First-principles data

Q: What does r2SCAN give for Y9Mg5Ni4 (space group P4/mmm)?
A: The Fermi-level DOS projected onto Y 4d orbitals (per eV per Y atom) is 0.94 and the Fermi-level DOS projected onto Ni 3d orbitals (per eV per Ni atom) is 0.25.

Task: estimate the r2SCAN result for VZnAl₂ (space group P4/mmm).
Answer: Fermi-level DOS projected onto V 3d orbitals (per eV per V atom) 0.89, Fermi-level DOS projected onto Zn 3d orbitals (per eV per Zn atom) 0.008 and Fermi-level DOS projected onto Al 3p orbitals (per eV per Al atom) 0.13

Task: estimate the r2SCAN+U result for K2Co3AcF12 (space group R-3).
Answer: Fermi-level DOS projected onto Co 3d orbitals (per eV per Co atom) 1.54, Fermi-level DOS projected onto Ac 6d orbitals (per eV per Ac atom) 0.003, Fermi-level DOS projected onto Ac 5f orbitals (per eV per Ac atom) 0.002 and Fermi-level DOS projected onto F 2p orbitals (per eV per F atom) 0.067

Q: What does r2SCAN give for La₂HfZrPt₂ (space group Ibam)?
A: The Fermi-level DOS projected onto La 5d orbitals (per eV per La atom) is 0.82, the Fermi-level DOS projected onto La 4f orbitals (per eV per La atom) is 0.093, the Fermi-level DOS projected onto Hf 5d orbitals (per eV per Hf atom) is 0.75, the Fermi-level DOS projected onto Zr 4d orbitals (per eV per Zr atom) is 0.74 and the Fermi-level DOS projected onto Pt 5d orbitals (per eV per Pt atom) is 0.13.

Q: What does r2SCAN give for InGa₃Sn₃ (space group R3̄)?
A: The Fermi-level DOS projected onto In 5s orbitals (per eV per In atom) is 0.082, the Fermi-level DOS projected onto In 5p orbitals (per eV per In atom) is 0.28, the Fermi-level DOS projected onto Ga 4s orbitals (per eV per Ga atom) is 0.068, the Fermi-level DOS projected onto Ga 4p orbitals (per eV per Ga atom) is 0.30, the Fermi-level DOS projected onto Sn 5s orbitals (per eV per Sn atom) is 0.091 and the Fermi-level DOS projected onto Sn 5p orbitals (per eV per Sn atom) is 0.38.

Q: What does r2SCAN give for Cu₃Si (space group I4/mmm)?
A: The Fermi-level DOS projected onto Cu 3d orbitals (per eV per Cu atom) is 0.087 and the Fermi-level DOS projected onto Si 3p orbitals (per eV per Si atom) is 0.42.

Q: What does r2SCAN give for TiTaMo (space group Cmcm)?
A: The Fermi-level DOS projected onto Ti 3d orbitals (per eV per Ti atom) is 1.18, the Fermi-level DOS projected onto Ta 5d orbitals (per eV per Ta atom) is 0.62 and the Fermi-level DOS projected onto Mo 4d orbitals (per eV per Mo atom) is 0.72.

Task: estimate the r2SCAN result for Li8Hg2In (space group R-3m).
Answer: Fermi-level DOS projected onto Hg 5d orbitals (per eV per Hg atom) 0.009, Fermi-level DOS projected onto In 5s orbitals (per eV per In atom) 0.074 and Fermi-level DOS projected onto In 5p orbitals (per eV per In atom) 1.06

Task: estimate the r2SCAN result for CaYIr (space group F4̄3m).
Answer: Fermi-level DOS projected onto Ca 3d orbitals (per eV per Ca atom) 0.081, Fermi-level DOS projected onto Y 4d orbitals (per eV per Y atom) 0.14 and Fermi-level DOS projected onto Ir 5d orbitals (per eV per Ir atom) 0.014

Q: What does r2SCAN give for V₃Mo₂B₆ (space group Cmmm)?
A: The Fermi-level DOS projected onto V 3d orbitals (per eV per V atom) is 1.15, the Fermi-level DOS projected onto Mo 4d orbitals (per eV per Mo atom) is 0.70 and the Fermi-level DOS projected onto B 2p orbitals (per eV per B atom) is 0.082.

Task: estimate the r2SCAN result for Cs₄TlPb₃F₁₂ (space group Im3̄m).
Answer: Fermi-level DOS projected onto Tl 6s orbitals (per eV per Tl atom) 1.49, Fermi-level DOS projected onto Tl 6p orbitals (per eV per Tl atom) 0.010, Fermi-level DOS projected onto Pb 6s orbitals (per eV per Pb atom) 0.082, Fermi-level DOS projected onto Pb 6p orbitals (per eV per Pb atom) 0.062 and Fermi-level DOS projected onto F 2p orbitals (per eV per F atom) 0.10

Q: What does r2SCAN give for Zr₄Rh₃Ge (space group Pm)?
A: The Fermi-level DOS projected onto Zr 4d orbitals (per eV per Zr atom) is 0.72, the Fermi-level DOS projected onto Rh 4d orbitals (per eV per Rh atom) is 0.21, the Fermi-level DOS projected onto Ge 4s orbitals (per eV per Ge atom) is 0.025 and the Fermi-level DOS projected onto Ge 4p orbitals (per eV per Ge atom) is 0.23.

Q: What does r2SCAN give for La₂MgZn₅ (space group Cmcm)?
A: The Fermi-level DOS projected onto La 5d orbitals (per eV per La atom) is 1.39, the Fermi-level DOS projected onto La 4f orbitals (per eV per La atom) is 0.12 and the Fermi-level DOS projected onto Zn 3d orbitals (per eV per Zn atom) is 0.009.

Q: What does r2SCAN+rVV10 give for LaSn3Se6 (space group P21/m)?
A: The Fermi-level DOS projected onto La 5d orbitals (per eV per La atom) is 0.13, the Fermi-level DOS projected onto La 4f orbitals (per eV per La atom) is 0.054, the Fermi-level DOS projected onto Sn 5s orbitals (per eV per Sn atom) is 0.24, the Fermi-level DOS projected onto Sn 5p orbitals (per eV per Sn atom) is 0.070 and the Fermi-level DOS projected onto Se 4p orbitals (per eV per Se atom) is 0.26.

Task: estimate the r2SCAN result for Y4NiIn3 (space group P4/mmm).
Answer: Fermi-level DOS projected onto Y 4d orbitals (per eV per Y atom) 0.63, Fermi-level DOS projected onto Ni 3d orbitals (per eV per Ni atom) 0.49, Fermi-level DOS projected onto In 5s orbitals (per eV per In atom) 0.030 and Fermi-level DOS projected onto In 5p orbitals (per eV per In atom) 0.29

Q: What does r2SCAN give for Sc₃MoC₃ (space group Cmcm)?
A: The Fermi-level DOS projected onto Sc 3d orbitals (per eV per Sc atom) is 0.67, the Fermi-level DOS projected onto Mo 4d orbitals (per eV per Mo atom) is 0.75 and the Fermi-level DOS projected onto C 2p orbitals (per eV per C atom) is 0.16.

Q: What does r2SCAN+rVV10 give for Y4RhTeSe2 (space group P2/m)?
A: The Fermi-level DOS projected onto Y 4d orbitals (per eV per Y atom) is 0.97, the Fermi-level DOS projected onto Rh 4d orbitals (per eV per Rh atom) is 0.30, the Fermi-level DOS projected onto Te 5s orbitals (per eV per Te atom) is 0.008, the Fermi-level DOS projected onto Te 5p orbitals (per eV per Te atom) is 0.098 and the Fermi-level DOS projected onto Se 4p orbitals (per eV per Se atom) is 0.084.

Q: What does r2SCAN give for Pd₇Au₅ (space group C2/m)?
A: The Fermi-level DOS projected onto Pd 4d orbitals (per eV per Pd atom) is 1.42 and the Fermi-level DOS projected onto Au 5d orbitals (per eV per Au atom) is 0.23.

Q: What does r2SCAN give for LiFe₆Ge₅ (space group R3̄m)?
A: The Fermi-level DOS projected onto Fe 3d orbitals (per eV per Fe atom) is 0.57, the Fermi-level DOS projected onto Ge 4s orbitals (per eV per Ge atom) is 0.040 and the Fermi-level DOS projected onto Ge 4p orbitals (per eV per Ge atom) is 0.20.

Q: What does r2SCAN give for CaIn₂GaSn (space group Cmcm)?
A: The Fermi-level DOS projected onto Sn 5p orbitals (per eV per Sn atom) is 0.38.

Q: What does r2SCAN+rVV10 give for Pb6Sb2AsI3 (space group C2/m)?
A: The Fermi-level DOS projected onto Pb 6s orbitals (per eV per Pb atom) is 0.00, the Fermi-level DOS projected onto Pb 6p orbitals (per eV per Pb atom) is 0.009, the Fermi-level DOS projected onto Sb 5s orbitals (per eV per Sb atom) is 0.004, the Fermi-level DOS projected onto Sb 5p orbitals (per eV per Sb atom) is 0.002, the Fermi-level DOS projected onto As 4s orbitals (per eV per As atom) is 0.005 and the Fermi-level DOS projected onto As 4p orbitals (per eV per As atom) is 0.002.

Task: estimate the r2SCAN result for ScHf₅ (space group P6̄2m).
Answer: Fermi-level DOS projected onto Sc 3d orbitals (per eV per Sc atom) 0.41 and Fermi-level DOS projected onto Hf 5d orbitals (per eV per Hf atom) 0.55

Q: What does r2SCAN give for Y₄TiCo₅ (space group P4/mmm)?
A: The Fermi-level DOS projected onto Y 4d orbitals (per eV per Y atom) is 0.40, the Fermi-level DOS projected onto Ti 3d orbitals (per eV per Ti atom) is 0.64 and the Fermi-level DOS projected onto Co 3d orbitals (per eV per Co atom) is 0.22.

Q: What does r2SCAN+rVV10 give for Sr₂YTe₃ (space group C2/m)?
A: The Fermi-level DOS projected onto Sr 4d orbitals (per eV per Sr atom) is 0.38, the Fermi-level DOS projected onto Y 4d orbitals (per eV per Y atom) is 1.22, the Fermi-level DOS projected onto Te 5s orbitals (per eV per Te atom) is 0.003 and the Fermi-level DOS projected onto Te 5p orbitals (per eV per Te atom) is 0.055.

Q: What does r2SCAN give for ScTi4Se8 (space group C2)?
A: The Fermi-level DOS projected onto Sc 3d orbitals (per eV per Sc atom) is 0.040, the Fermi-level DOS projected onto Ti 3d orbitals (per eV per Ti atom) is 0.20 and the Fermi-level DOS projected onto Se 4p orbitals (per eV per Se atom) is 0.018.

Q: What does r2SCAN give for BaPt2Cu (space group R3m)?
A: The Fermi-level DOS projected onto Ba 5d orbitals (per eV per Ba atom) is 0.27, the Fermi-level DOS projected onto Pt 5d orbitals (per eV per Pt atom) is 0.96 and the Fermi-level DOS projected onto Cu 3d orbitals (per eV per Cu atom) is 0.11.

Task: estimate the r2SCAN result for LiSr4Ag3 (space group Pmm2).
Answer: Fermi-level DOS projected onto Sr 4d orbitals (per eV per Sr atom) 0.74 and Fermi-level DOS projected onto Ag 4d orbitals (per eV per Ag atom) 0.026

Task: estimate the r2SCAN result for GdPdPtIn (space group P6₃mc).
Answer: Fermi-level DOS projected onto Gd 5d orbitals (per eV per Gd atom) 0.63, Fermi-level DOS projected onto Gd 4f orbitals (per eV per Gd atom) 0.030, Fermi-level DOS projected onto Pd 4d orbitals (per eV per Pd atom) 0.17, Fermi-level DOS projected onto Pt 5d orbitals (per eV per Pt atom) 0.20, Fermi-level DOS projected onto In 5s orbitals (per eV per In atom) 0.051 and Fermi-level DOS projected onto In 5p orbitals (per eV per In atom) 0.71

Task: estimate the r2SCAN result for Er2Co2Al (space group Immm).
Answer: Fermi-level DOS projected onto Er 5d orbitals (per eV per Er atom) 0.57, Fermi-level DOS projected onto Co 3d orbitals (per eV per Co atom) 0.74 and Fermi-level DOS projected onto Al 3p orbitals (per eV per Al atom) 0.57

Task: estimate the r2SCAN result for Ba8Pd2Pt3 (space group C2/m).
Answer: Fermi-level DOS projected onto Ba 5d orbitals (per eV per Ba atom) 0.39, Fermi-level DOS projected onto Pd 4d orbitals (per eV per Pd atom) 0.043 and Fermi-level DOS projected onto Pt 5d orbitals (per eV per Pt atom) 0.043

Task: estimate the r2SCAN result for YTiSb (space group P4/nmm).
Answer: Fermi-level DOS projected onto Y 4d orbitals (per eV per Y atom) 0.83, Fermi-level DOS projected onto Ti 3d orbitals (per eV per Ti atom) 0.81, Fermi-level DOS projected onto Sb 5s orbitals (per eV per Sb atom) 0.005 and Fermi-level DOS projected onto Sb 5p orbitals (per eV per Sb atom) 0.050

Task: estimate the r2SCAN result for La2NiPt3Ga4 (space group P-4m2).
Answer: Fermi-level DOS projected onto La 5d orbitals (per eV per La atom) 0.85, Fermi-level DOS projected onto La 4f orbitals (per eV per La atom) 0.10, Fermi-level DOS projected onto Ni 3d orbitals (per eV per Ni atom) 0.84, Fermi-level DOS projected onto Pt 5d orbitals (per eV per Pt atom) 0.31, Fermi-level DOS projected onto Ga 4s orbitals (per eV per Ga atom) 0.061 and Fermi-level DOS projected onto Ga 4p orbitals (per eV per Ga atom) 0.60